crystal & space group & system & functional & remark & result \\
\hline
antiperovskite Sr3GeO & Pnma & O self-interstitial, in the growth that favours it most & r2SCAN+rVV10 with HSE06 band edges & further charges may be stable & formation energy at the VBM for charge state 0 1.38 eV; formation energy at the VBM for charge state -1 2.33 eV; formation energy at the VBM for charge state -2 3.08 eV \\
Pt2CuGa & Pmmm & - & LDA (VWN) & - & DOS near EF (about ±0.2 eV) 0.255 states/eV per atom; average Fermi velocity 8.510 10⁵ m/s \\
Cu6Zn3Sn3Se4S8 & Cm & - & DFT (r2SCAN) & - & B/G 2.42; longitudinal sound velocity 4.75 km/s; speed of sound (transverse waves) 2.45 km/s; average elastic wave velocity vm 2.74 km/s; Debye temperature (ΘD) 296 K; minimum lattice thermal conductivity κ_min 0.71 W/m·K \\
ordered CdSe0.5S0.5 & P3m1 & - & r2SCAN+rVV10 & - & elastic constant C11 78.7 GPa; elastic constant C12 50.3 GPa; elastic constant C13 43.5 GPa; elastic constant C33 88.8 GPa; elastic constant C44 12.7 GPa; elastic constant C14 -0.9 GPa \\
LaAuGa4 & P21/m & - & DFT (r2SCAN) & - & number of electrons in occupied 4s states per Ga atom 1.2; occupied Ga 4s band centre relative to EF -6.20 eV; number of electrons in occupied 4p states per Ga atom 1.9; occupied Ga 4p band centre relative to EF -3.51 eV \\
LuAlSi2 & P-3m1 & - & DFT-LDA & doubtful: it includes the strain energy of another functional's geometry & E_form -0.41 eV/atom \\
AgCd3Br8 & C2/m & - & hybrid DFT (HSE06) & - & calculated band-gap energy 0.58 eV \\
EuGe2-type CaSi2 & P-3m1 & - & r2SCAN+SOC & The undoped crystal's own electrons and holes change the coefficient by 10 μV/K or more up to 10²¹ per cm³ at 300 K, up to 10²¹ at 600 K and up to 10²¹ at 900 K, and the second set's often at heavier doping and lower temperature too. Those values, of which some even have their sign reversed, hang on the overlap, and on giving electrons and holes the same relaxation time. r2SCAN can close a real gap & intrinsic conductivity per unit relaxation time (σ/τ) at T = 300 K 180 ×10¹⁸ per Ω m s; intrinsic conductivity per unit relaxation time (σ/τ) at T = 600 K 180 ×10¹⁸ per Ω m s; intrinsic conductivity per unit relaxation time (σ/τ) at T = 900 K 190 ×10¹⁸ per Ω m s \\
Nb4Ru & Fmmm & - & hybrid DFT (HSE06) & - & calculated band-gap energy 0.00 eV \\
Rh7SnBi2Te2 & C2/m & - & DFT (r2SCAN) & - & Te 5p projected DOS at the Fermi level (states/eV per Te atom) 0.35 \\
Zn2Sn3O8 & P6_3mc & - & DFT (r2SCAN) & - & E_hull 84 meV/atom; cohesive energy 4.44 eV/atom; density ρ 6.49 g/cm^3; ΔHf (incl. SOC) -1.708 eV/atom \\
BaPdAs2 & Cmcm & - & HSE06+SOC & - & intrinsic a-axis thermopower at 300 K 14 μV K⁻¹; intrinsic a-axis thermopower at 600 K 29 μV K⁻¹; intrinsic a-axis thermopower at 900 K 31 μV K⁻¹; intrinsic b-axis thermopower at 300 K -6 μV K⁻¹; intrinsic b-axis thermopower at 600 K -6 μV K⁻¹; intrinsic b-axis thermopower at 900 K -4 μV K⁻¹ \\